Calculated properties

Q: What does vdW-DF3-opt2 give for alpha-lithium magnesium nitride [F4̄3m, No. 216]?
A: The total spin moment per formula unit is 0.00 μB.

Q: What does PBEsol give for Na₇(HPO₄)₂(PO₄) [Pmn2₁, No. 31]?
A: The total spin moment per formula unit is 0.00 μB.

Task: estimate the r2SCAN+rVV10 result for BaAu₂Se₂ [P4₁2₁2, No. 92].
Answer: total spin moment per formula unit 0.00 μB

Task: estimate the r2SCAN result for Ti₃NiZn₂ [P4mm, No. 99] (remark: the magnetic order is undecided).
Answer: total spin moment per formula unit 0.00 μB

Q: What does r2SCAN give for Li₉Sm₃Tl₄ [C2, No. 5] (remark: 4f moments left out)?
A: The total spin moment per formula unit is 0.00 μB.

Task: estimate the r2SCAN result for rock-salt lutetium monoselenide.
Answer: total spin moment per formula unit 0.00 μB

Task: estimate the r2SCAN result for Sr3AlO4F [I4/mcm].
Answer: total spin moment per formula unit 0.00 μB

Q: What does PBEsol give for NaMnF₃ (sodium manganese trifluoride) [Pm3̄m, No. 221]?
A: The total spin moment per formula unit is 0.00 μB.

Task: estimate the r2SCAN+rVV10 result for Y₄TiSb₅ [I4/m, No. 87].
Answer: total spin moment per formula unit 0.00 μB

Q: What does r2SCAN give for Sc2Ni3Be [P63/mmc]?
A: The total spin moment per formula unit is 0.00 μB.

Task: estimate the HSEsol result for CaIn₂O₄ (calcium indate) [Pnma, No. 62].
Answer: total spin moment per formula unit 0.00 μB

Task: estimate the PBEsol result for Cs₂CoF₆ (cesium hexafluorocobaltate(IV)) [Fm3̄m, No. 225].
Answer: total spin moment per formula unit 1.00 μB

Task: estimate the r2SCAN result for KCaBe4As4 [Cmmm].
Answer: total spin moment per formula unit 0.00 μB

Task: estimate the r2SCAN result for Li23Zr12N23 [P1].
Answer: total spin moment per formula unit 0.00 μB

Q: What does r2SCAN give for ScNbNi₆ [P6̄m2, No. 187]?
A: The total spin moment per formula unit is 0.00 μB.

Task: estimate the r2SCAN result for Mn₃RhC [Pm3̄m, No. 221].
Answer: total spin moment per formula unit 0.00 μB

Task: estimate the PBE result for K₂AlIO₆ [Fm3̄m, No. 225].
Answer: total spin moment per formula unit 0.00 μB

Q: What does r2SCAN give for Nd6P4Te [Cmcm] (remark: 4f moments left out; the magnetic order is undecided)?
A: The total spin moment per formula unit is 0.71 μB.

Q: What does r2SCAN give for Ba24Hf5RuO36 [P-3] (remark: the magnetic order is undecided)?
A: The total spin moment per formula unit is 2.00 μB.

Task: estimate the r2SCAN+rVV10 result for AgTaSi₂Se₆ [P3̄1c, No. 163].
Answer: total spin moment per formula unit 0.00 μB

Q: What does r2SCAN+rVV10 give for K₂AgIrCl₆ [P3̄m1, No. 164]?
A: The total spin moment per formula unit is 0.00 μB.

Task: estimate the r2SCAN result for LaMgAlS4 [Ama2].
Answer: total spin moment per formula unit 0.00 μB

Q: What does r2SCAN give for TiVMnCo [P4mm, No. 99]?
A: The total spin moment per formula unit is 1.05 μB.

Task: estimate the r2SCAN result for NbMo6N4 [C2/m].
Answer: total spin moment per formula unit 0.00 μB

Q: What does r2SCAN give for Gd₂O₃ (gadolinium oxide) [P6₃mc, No. 186]?
A: The total spin moment per formula unit is 0.00 μB.

Task: estimate the r2SCAN result for ZrCrAs [P-62m].
Answer: total spin moment per formula unit 2.51 μB

Task: estimate the r2SCAN result for Mn₃CoGe [P2₁3, No. 198].
Answer: total spin moment per formula unit 0.00 μB

Task: estimate the r2SCAN result for BaYCuTe₃ [Cmcm, No. 63].
Answer: total spin moment per formula unit 0.00 μB

Task: estimate the r2SCAN result for Mg₃Mn₂Zn₃ [Pn3̄m, No. 224].
Answer: total spin moment per formula unit 7.66 μB

Q: What does r2SCAN give for La₂Co₁₄B [P4₂/mnm, No. 136]?
A: The total spin moment per formula unit is 22.3 μB.

Task: estimate the r2SCAN+rVV10 result for SrCuBi [P6₃/mmc, No. 194].
Answer: total spin moment per formula unit 0.00 μB

Q: What does r2SCAN+rVV10 give for In₅SbTe₄ [I4/mmm, No. 139]?
A: The total spin moment per formula unit is 0.00 μB.